DFT results

compound & space group & functional & remark & ΔH_f [eV per atom] & observed \\
\hline
Ti₆PtTe₂ & P6̄2m, #189 & PET-OMat-S (machine-learned potential) & - & -0.53 & - \\
EuY₂S₄ & Pnma, #62 & r2SCAN & - & -2.45 & - \\
BaV13O18 & P1 & r2SCAN+U & - & -2.48 & - \\
cubic Sc2O3 & Ia-3 & r2SCAN & - & -3.86 & formation enthalpy -1906 kJ/mol (C-type) \\
NaAgF2 & C2/m & LDA & doubtful: it includes the strain energy of another functional's geometry & -1.89 & - \\
Fr₃SbH₂ & P1̄, #2 & r2SCAN+rVV10 & - & -0.33 & - \\
CsSrInBr₆ & P312, #149 & optB88-vdW & doubtful: it relaxed to a cell whose proportions differ from the given one's by over 8% & -1.76 & - \\
cubic gadolinium digermanate & - & r2SCAN & - & -2.77 & - \\
CaCuZn₂Se₄ & I4̄2m, #121 & r2SCAN & - & -0.86 & - \\
Na5Li3Ti2S8 & C2/c & r2SCAN & - & -1.51 & - \\
CdSSe₂ & C2/m, #12 & revTPSS & doubtful: it includes the strain energy of another functional's geometry & -0.03 & - \\
TaNiSi & P2₁/m, #11 & r2SCAN & - & -0.67 & - \\